Task: estimate the r²SCAN+U result for ordered Na0.5Li0.5FeO2 (Imma).
Answer: E_form -1.83 eV atom⁻¹